First-principles data

Sc2Co2Ga (Immm) was studied in r2SCAN, where its E_hull equals 62 meV/atom, its E_coh per atom equals 4.47 eV atom⁻¹, its DOS at the Fermi level equals 0.57 per eV per atom, its unrenormalised electronic heat capacity coefficient equals 6.70 mJ/(mol K²) and its crystal density equals 5.87 g/cm^3. Within r2SCAN, monoclinic Cu₃Ag (P2₁/m) is found to have an E_hull of 93 meV/atom, an E_coh per atom of 3.54 eV atom⁻¹, a DOS at the Fermi level of 0.28 per eV per atom, an unrenormalised electronic heat capacity coefficient of 2.60 mJ/(mol K²) and a crystal density of 9.54 g/cm^3. Ca2In3Ge2 (Cmmm) was studied in r2SCAN, where its E_hull equals 81 meV/atom, its E_coh per atom equals 3.16 eV atom⁻¹, its DOS at the Fermi level equals 0.39 per eV per atom, its unrenormalised electronic heat capacity coefficient equals 6.44 mJ/(mol K²) and its crystal density equals 5.34 g/cm^3. tetragonal VFe₄Co (P4/mmm) was studied in r2SCAN, where its E_hull equals 20 meV/atom, its E_coh per atom equals 4.81 eV atom⁻¹, its DOS at the Fermi level equals 0.50 per eV per atom, its unrenormalised electronic heat capacity coefficient equals 7.08 mJ/(mol K²) and its crystal density equals 7.78 g/cm^3. Within r2SCAN, tetragonal NbPd₃Pt₄ (I4/mmm) is found to have an E_hull of 8 meV/atom, an E_coh per atom of 5.59 eV atom⁻¹, a DOS at the Fermi level of 0.69 per eV per atom, an unrenormalised electronic heat capacity coefficient of 12.96 mJ/(mol K²), a crystal density of 16.14 g/cm^3 and a formation enthalpy with spin-orbit coupling of -0.393 eV atom⁻¹. Within r2SCAN, orthorhombic Ti₃Fe₄Si₄ (Immm) is found to have an E_hull of 77 meV/atom, an E_coh per atom of 5.18 eV atom⁻¹, a DOS at the Fermi level of 0.52 per eV per atom, an unrenormalised electronic heat capacity coefficient of 13.5 mJ/(mol K²) and a crystal density of 5.43 g/cm^3. tetragonal ZrIrGa₅ (P4/mmm) was studied in r2SCAN, where its E_hull equals 5 meV/atom, its E_coh per atom equals 4.37 eV atom⁻¹, its DOS at the Fermi level equals 0.34 per eV per atom, its unrenormalised electronic heat capacity coefficient equals 5.67 mJ/(mol K²), its crystal density equals 8.82 g/cm^3 and its formation enthalpy with spin-orbit coupling equals -0.510 eV atom⁻¹. orthorhombic Mg₂CoRhAs₂ (Ibam) was studied in r2SCAN, where its E_hull equals 102 meV/atom, its E_coh per atom equals 3.73 eV atom⁻¹, its DOS at the Fermi level equals 0.39 per eV per atom, its unrenormalised electronic heat capacity coefficient equals 5.58 mJ/(mol K²) and its crystal density equals 6.15 g/cm^3.